* Y3O3S [R-3, #148]: HSE06 + spin-orbit coupling intrinsic Seebeck coefficient at 900 K -600 uV/K
* HgZnSe2 [Pmn21]: HSE06 + spin-orbit coupling intrinsic Seebeck coefficient at 600 K -493 uV/K, intrinsic Seebeck coefficient at 900 K -349 uV/K
* BaAsF [Cmcm]: r²SCAN + spin-orbit coupling (remark: The undoped crystal's own electrons and holes change the coefficient by 10 μV/K or more up to 10²⁰ per cm³ at 300 K, up to 10²¹ at 600 K and up to 10²¹ at 900 K, and the second set's often at heavier doping and lower temperature too. Those values, of which some even have their sign reversed, hang on the overlap, and on giving electrons and holes the same relaxation time. r2SCAN can close a real gap. HSE06 gives these bands no gap) intrinsic Seebeck coefficient along the a axis at 300 K -2 uV/K, intrinsic Seebeck coefficient along the a axis at 600 K -5 uV/K, intrinsic Seebeck coefficient along the a axis at 900 K -9 uV/K, Seebeck tensor component Sbb at 300 K without doping 1 uV/K, Seebeck tensor component Sbb at 600 K without doping 8 uV/K, Seebeck tensor component Sbb at 900 K without doping 10 uV/K
* AgAlP2Se6 [C2]: r²SCAN + spin-orbit coupling intrinsic Seebeck coefficient at 900 K -458 uV/K
* SiTe [Cm, #8]: HSE06 + spin-orbit coupling intrinsic Seebeck coefficient at 600 K -215 uV/K, intrinsic Seebeck coefficient at 900 K -164 uV/K
* GeP2S6 [R3]: r²SCAN + spin-orbit coupling (remark: The undoped crystal's own electrons and holes change the coefficient by 10 μV/K or more up to 10¹⁸ per cm³ at 900 K, and the second set's often at heavier doping and lower temperature too. Those values hang on the gap, and on giving electrons and holes the same relaxation time. r2SCAN usually makes a gap too narrow. HSE06 gives these bands a gap of 1.79 eV) intrinsic Seebeck coefficient along the a axis at 600 K -278 uV/K, intrinsic Seebeck coefficient along the a axis at 900 K -97 uV/K, Seebeck coefficient Sc of the undoped material at 600 K -682 uV/K, Seebeck coefficient Sc of the undoped material at 900 K -441 uV/K
* SrYCuTeS2 [Cmcm]: r²SCAN + spin-orbit coupling (remark: The undoped crystal's own electrons and holes change the coefficient by 10 μV/K or more up to 10¹⁸ per cm³ at 900 K, and the second set's often at heavier doping and lower temperature too. Those values hang on the gap, and on giving electrons and holes the same relaxation time. r2SCAN usually makes a gap too narrow. HSE06 gives these bands a gap of 1.42 eV) intrinsic Seebeck coefficient at 600 K 114 uV/K, intrinsic Seebeck coefficient at 900 K 56 uV/K
* In5SnSb3Te [P1]: HSE06 + spin-orbit coupling intrinsic Seebeck coefficient along the least conductive principal axis at 300 K -181 uV/K, intrinsic Seebeck coefficient along the least conductive principal axis at 600 K -108 uV/K, intrinsic Seebeck coefficient along the least conductive principal axis at 900 K -88 uV/K
* Ca3AsP [P21/c, #14]: r²SCAN + spin-orbit coupling (remark: The undoped crystal's own electrons and holes change the coefficient by 10 μV/K or more up to 10¹⁸ per cm³ at 900 K, and the second set's often at heavier doping and lower temperature too. Those values hang on the gap, and on giving electrons and holes the same relaxation time. r2SCAN usually makes a gap too narrow. HSE06 gives these bands a gap of 1.48 eV) Seebeck coefficient α (undoped, direction of maximum σ, T = 600 K) 950 uV/K, Seebeck coefficient α (undoped, direction of maximum σ, T = 900 K) 644 uV/K, intrinsic S at T = 900 K along the principal axis with the second-largest σ 263 uV/K, intrinsic Seebeck coefficient along the least conductive principal axis at 600 K -638 uV/K, intrinsic Seebeck coefficient along the least conductive principal axis at 900 K -500 uV/K
* CaBiCuS3 [P21/m, #11]: HSE06 + spin-orbit coupling Seebeck coefficient α (undoped, direction of maximum σ, T = 600 K) -86 uV/K, intrinsic S at T = 600 K along the principal axis with the second-largest σ -1106 uV/K, intrinsic S at T = 900 K along the principal axis with the second-largest σ -756 uV/K, intrinsic Seebeck coefficient along the least conductive principal axis at 600 K -981 uV/K, intrinsic Seebeck coefficient along the least conductive principal axis at 900 K -525 uV/K
* YWN3 [Ama2, #40]: r²SCAN + spin-orbit coupling intrinsic Seebeck coefficient along the a axis at 900 K 66 uV/K, Seebeck tensor component Sbb at 900 K without doping 960 uV/K, Seebeck coefficient Sc of the undoped material at 900 K -1028 uV/K
* BaCdGe [P63/mmc, #194]: r²SCAN + spin-orbit coupling (remark: The undoped crystal's own electrons and holes change the coefficient by 10 μV/K or more up to 10²⁰ per cm³ at 300 K, up to 10²⁰ at 600 K and up to 10²⁰ at 900 K, and the second set's often at heavier doping and lower temperature too. Those values, of which some even have their sign reversed, hang on the overlap, and on giving electrons and holes the same relaxation time. r2SCAN can close a real gap. HSE06 gives these bands no gap) intrinsic Seebeck coefficient along the a axis at 300 K -4 uV/K, intrinsic Seebeck coefficient along the a axis at 600 K 3 uV/K, intrinsic Seebeck coefficient along the a axis at 900 K 7 uV/K, Seebeck coefficient Sc of the undoped material at 300 K -42 uV/K, Seebeck coefficient Sc of the undoped material at 600 K -61 uV/K, Seebeck coefficient Sc of the undoped material at 900 K -73 uV/K
* CuNbO3 [C2/m, #12]: r²SCAN + spin-orbit coupling (remark: The undoped crystal's own electrons and holes change the coefficient by 10 μV/K or more up to 10¹⁹ per cm³ at 900 K, and the second set's often at heavier doping and lower temperature too. Those values, of which some even have their sign reversed, hang on the gap, and on giving electrons and holes the same relaxation time. r2SCAN usually makes a gap too narrow. HSE06 gives these bands a gap of 2.19 eV; The holes are so heavy that they may hop rather than move in bands, which the calculation assumes) Seebeck coefficient α (undoped, direction of maximum σ, T = 600 K) -961 uV/K, Seebeck coefficient α (undoped, direction of maximum σ, T = 900 K) -644 uV/K, intrinsic S at T = 600 K along the principal axis with the second-largest σ -231 uV/K, intrinsic S at T = 900 K along the principal axis with the second-largest σ 188 uV/K, intrinsic Seebeck coefficient along the least conductive principal axis at 600 K 618 uV/K, intrinsic Seebeck coefficient along the least conductive principal axis at 900 K 114 uV/K
* Ba3CrO6 [Cmc21, #36]: HSE06 + spin-orbit coupling (remark: The electrons are so heavy that they may hop rather than move in bands, which the calculation assumes) intrinsic Seebeck coefficient at 900 K 912 uV/K
* Hf2RuPdSb2 [I-42d]: HSE06 + spin-orbit coupling intrinsic Seebeck coefficient along the a axis at 600 K 80 uV/K, intrinsic Seebeck coefficient along the a axis at 900 K 58 uV/K, Seebeck coefficient Sc of the undoped material at 600 K 424 uV/K, Seebeck coefficient Sc of the undoped material at 900 K 313 uV/K
* TlCu3Se2 [C2/m, #12]: r²SCAN + spin-orbit coupling (remark: The undoped crystal's own electrons and holes change the coefficient by 10 μV/K or more up to 10¹⁹ per cm³ at 300 K, up to 10²⁰ at 600 K and up to 10²⁰ at 900 K, and the second set's often at heavier doping and lower temperature too. Those values, of which some even have their sign reversed, hang on the gap, and on giving electrons and holes the same relaxation time. r2SCAN usually makes a gap too narrow. HSE06 gives these bands a gap of 0.62 eV) intrinsic Seebeck coefficient along the least conductive principal axis at 300 K -247 uV/K, intrinsic Seebeck coefficient along the least conductive principal axis at 600 K -247 uV/K, intrinsic Seebeck coefficient along the least conductive principal axis at 900 K -227 uV/K
* SbSeI [Pnma, #62]: HSE06 + spin-orbit coupling intrinsic Seebeck coefficient at 900 K -615 uV/K
* TmMgSn [I4/mmm, #139]: DFT-HSE06 intrinsic Seebeck coefficient along the a axis at 300 K 2 uV/K, intrinsic Seebeck coefficient along the a axis at 600 K 1 uV/K, intrinsic Seebeck coefficient along the a axis at 900 K 2 uV/K, Seebeck coefficient Sc of the undoped material at 300 K -7 uV/K, Seebeck coefficient Sc of the undoped material at 600 K -12 uV/K, Seebeck coefficient Sc of the undoped material at 900 K -15 uV/K
* Ca2ZnSb2 [Cmc21, #36]: r²SCAN + spin-orbit coupling (remark: The undoped crystal's own electrons and holes change the coefficient by 10 μV/K or more up to 10¹⁸ per cm³ at 600 K and up to 10¹⁹ at 900 K, and the second set's often at heavier doping and lower temperature too. Those values, of which some even have their sign reversed, hang on the gap, and on giving electrons and holes the same relaxation time. r2SCAN usually makes a gap too narrow. HSE06 gives these bands a gap of 0.49 eV) intrinsic Seebeck coefficient along the a axis at 300 K -471 uV/K, intrinsic Seebeck coefficient along the a axis at 600 K -271 uV/K, intrinsic Seebeck coefficient along the a axis at 900 K -207 uV/K, Seebeck tensor component Sbb at 600 K without doping 200 uV/K, Seebeck tensor component Sbb at 900 K without doping 170 uV/K
* Ca3Ge2As4 [P21/c, #14]: r²SCAN + spin-orbit coupling (remark: The undoped crystal's own electrons and holes change the coefficient by 10 μV/K or more up to 10¹⁸ per cm³ at 900 K, and the second set's often at heavier doping and lower temperature too. Those values hang on the gap, and on giving electrons and holes the same relaxation time. r2SCAN usually makes a gap too narrow. In the DFT code and without spin-orbit coupling, HSE06 gives these bands a gap of 1.22 eV) Seebeck coefficient α (undoped, direction of maximum σ, T = 600 K) -305 uV/K, Seebeck coefficient α (undoped, direction of maximum σ, T = 900 K) -303 uV/K, intrinsic S at T = 600 K along the principal axis with the second-largest σ -78 uV/K, intrinsic S at T = 900 K along the principal axis with the second-largest σ -17 uV/K, intrinsic Seebeck coefficient along the least conductive principal axis at 600 K 378 uV/K, intrinsic Seebeck coefficient along the least conductive principal axis at 900 K 156 uV/K
* Ca4Sb2S [I-42d, #122]: r²SCAN + spin-orbit coupling intrinsic Seebeck coefficient at 900 K 409 uV/K
* CdC10N2H8I2 [Cmmm]: r²SCAN + spin-orbit coupling Seebeck tensor component Sbb at 900 K without doping -126 uV/K, Seebeck coefficient Sc of the undoped material at 900 K 806 uV/K